{"compound": "LiSrBS3", "space_group": "Pnma", "method": "r²SCAN", "minimum B–S interatomic distance [Å]": 1.82, "minimum Li–S interatomic distance [Å]": 2.44, "minimum Sr–S interatomic distance [Å]": 3.01}
{"compound": "Zr₄GeN₂", "space_group": "Cmcm, orthorhombic", "method": "r²SCAN", "ΔHf [eV/atom]": -1.42}
{"compound": "SrNb₂V₂O₁₁", "space_group": "R3̄m, rhombohedral", "method": "r²SCAN", "elastic shear modulus [GPa]": 41.9, "E-modulus [GPa]": 110, "ν": 0.32, "ρ [g/cm³]": 3.82, "modulus of hydrostatic compression [GPa]": 97.4, "AU": 0.53}
{"compound": "2H-AlN", "system": "Y_Al-V_Al complex", "method": "PBE0", "remark": "Y_Al–v_Al can rearrange into a lower defect", "charge-state transition level (0/-1) referenced to the VBM [eV]": 2.06, "charge-state transition level (-1/-2) referenced to the VBM [eV]": 2.66, "charge-state transition level (-2/-3) referenced to the VBM [eV]": 3.22}
{"compound": "rhombohedral LaCuO₂(011̄2) with a tetragonal LaOCl(001) overlayer", "method": "r2SCAN+rVV10", "work of separation [J m⁻²]": 0.349, "shortest interatomic distance across the interface [Å]": 2.98, "dipole-induced potential shift at the interface [eV]": 0.294}
{"compound": "WMoVSe₆", "space_group": "Cm, monoclinic", "system": "two-dimensional (2D) nanosheet, 1L", "method": "rVV10", "energy of cleavage [J m⁻²]": 0.47}
{"compound": "B2 KI", "method": "r2SCAN+rVV10", "bulk modulus B0 [GPa]": 17, "experimental value": "bulk modulus = 24.2 GPa (8-coordinate, high-pressure phase)"}
{"compound": "GdRuGa₃", "space_group": "Pm3̄m, cubic", "method": "r²SCAN", "5d orbital population per Gd atom (occupied states)": 2.4, "mean energy of the filled gadolinium 5d states measured from the Fermi level [eV]": -2.67, "4f orbital population per Gd atom (occupied states)": 7.1, "mean energy of the filled gadolinium 4f states measured from the Fermi level [eV]": -4.89, "4d orbital population per Ru atom (occupied states)": 7.4, "mean energy of the filled ruthenium 4d states measured from the Fermi level [eV]": -2.03}
{"compound": "ordered In₀.₂₅Ga₁.₇₅O₃", "space_group": "P1̄, triclinic", "system": "electron carriers", "method": "HSE06 + SOC", "S at carrier concentration 1e+18 cm⁻³ and T = 900 K [μV K⁻¹]": -467, "S at carrier concentration 1e+19 cm⁻³ and T = 900 K [μV K⁻¹]": -273, "S at carrier concentration 1e+20 cm⁻³ and T = 900 K [μV K⁻¹]": -107}
{"compound": "GaN", "system": "Zn migration by the interstitial mechanism, wurtzite, charge +2", "method": "r²SCAN", "remark": "this method missed its lab check", "ΔEm for migration in the (0 0 1) plane [eV]": 1.08}
{"compound": "LaFe₂H₆", "space_group": "P6/mmm, hexagonal", "method": "r²SCAN", "volume per atom [Å³ per atom]": 8.8}
{"compound": "Cs₂PbNpS₄", "space_group": "P2/m, monoclinic", "method": "r2SCAN+rVV10", "largest on-site spin moment (sphere-integrated) [Bohr magnetons]": 2.96}
{"compound": "cubic ZnSe(110) with a tetragonal Ga₂AsP(100) [zincblende (110)] overlayer", "method": "r2SCAN+rVV10", "work of separation [J m⁻²]": 1.51, "shortest interatomic distance across the interface [Å]": 2.33, "dipole-induced energy shift at the interface [eV]": 0.04}
{"compound": "Rb₂Rh₂USe₆", "space_group": "C2/m, monoclinic", "method": "r2SCAN+rVV10", "largest on-site spin moment (sphere-integrated) [Bohr magnetons]": 1.86}
{"compound": "K₂TiO₃", "space_group": "Cmcm, orthorhombic", "system": "F_O defect, 8e site (0.37, 0, 0)", "method": "HSE06", "charge-state transition level (+1/0) referenced to the VBM [eV]": 4.50, "charge-state transition level (+1/0) under the CBM [eV]": 0.70}
{"compound": "Sr₆Nb₂O₁₁", "space_group": "P1, triclinic", "method": "r²SCAN", "remark": "without LO-TO splitting", "top zone-centre optical mode [1/cm]": 778}
{"compound": "Mn₂Fe₃Al₄", "space_group": "I4/mmm, tetragonal", "system": "spin-restricted", "method": "r²SCAN", "volume per atom [Å³ per atom]": 11.4}
{"compound": "Ag₈AuZn₂", "space_group": "C2/m, monoclinic", "method": "r²SCAN", "unscreened Drude plasma frequency ħω_p [eV]": 8.07, "minimum Drude plasma frequency over polarization directions [eV]": 7.52, "−ε′/ε″ (633 nm)": 6.7, "solar absorptance of an opaque sample [%]": 11, "daylight transmission at 10 nm thickness [%]": 53, "hyperbolic window width [eV]": 0.00}
{"compound": "ordered Rb₀.₆Li₀.₄I", "space_group": "Immm, orthorhombic", "method": "MACE-MPA-0 (machine-learned potential)", "ΔHf [eV/atom]": -1.49}
{"compound": "VMoPd₃", "space_group": "C2/m, monoclinic", "method": "r²SCAN", "size of the Mo NMR quadrupolar coupling CQ [MHz]": 0.754, "frequency of the uppermost Mo NQR line [MHz]": 0.220}
{"compound": "K₂CO₃", "space_group": "P6₃/mmc, hexagonal", "method": "HSE06", "calculated lowest direct bandgap [eV]": 5.30}
{"compound": "Nb₂Cr₃Ru", "space_group": "R3̄m, rhombohedral", "method": "MACE-MPA-0 (machine-learned potential)", "bulk modulus B0 [GPa]": 202}
{"compound": "Nb₂MoIr", "space_group": "Fm3̄m, cubic", "method": "PBEsol+DMFT", "largest long-lived d-shell local moment in the paramagnetic state [Bohr magnetons]": 0.082, "largest instantaneous d-shell magnetic moment [Bohr magnetons]": 1.716, "mass enhancement m*/m": 1.073}
{"compound": "Co4RuBe20Al4Si", "space_group": "R3m", "method": "r2SCAN with the gap of HSE06, with independent particles", "imaginary refractive index k of the film at 365 nm": 2.44, "n (film, λ = 365 nm)": 4.04}
{"compound": "ThHg₂", "space_group": "P6₃/mmc, hexagonal", "method": "r²SCAN", "imaginary part of the dielectric constant due to interband transitions at 3 eV": 13, "imaginary part of the dielectric constant due to interband transitions at 5 eV": 6.9}
{"compound": "CaGa₂Se₄", "space_group": "Cccm, orthorhombic", "method": "r2SCAN+rVV10 shifted to the HSE06 gap", "n (E ∥ a, λ = 589 nm)": 2.83, "b-axis refractive index at 589 nm": 2.58, "RI at 589 nm (along c)": 2.58}
{"compound": "BaSrAl₂Ga₂O₈", "space_group": "P3̄, trigonal", "system": "(0001) biaxial strain, ε = +0.5%", "method": "r2SCAN+SOC", "volume per atom [Å³ per atom]": 14.1}
{"compound": "Mg₃NbIr₄", "space_group": "P4/mmm, tetragonal", "method": "HISS", "near-Fermi-level density of states (DOS, window half-width ≈ 0.4 eV) [states/eV per atom]": 0.210}
{"compound": "Y₆SbAs₂Se₃", "space_group": "C2/m, monoclinic", "method": "r2SCAN+rVV10", "mean energy of the filled arsenic 4s states measured from the Fermi level [eV]": -11.52, "4p orbital population per As atom (occupied states)": 3.9, "mean energy of the filled arsenic 4p states measured from the Fermi level [eV]": -3.39, "4p orbital population per Se atom (occupied states)": 4.7, "mean energy of the filled selenium 4p states measured from the Fermi level [eV]": -4.96}
{"compound": "amorphous Si94Al6 oxynitride with 81% N", "method": "r²SCAN", "remark": "a learned potential made the glass", "static dielectric constant": 8.064}
{"compound": "K2SrCr2O8", "space_group": "R-3m", "method": "r²SCAN", "bulk modulus B0 [GPa]": 46}
{"compound": "Ti₂Rh", "space_group": "I4/mmm, tetragonal", "method": "r²SCAN", "ΔHf [eV/atom]": -0.68}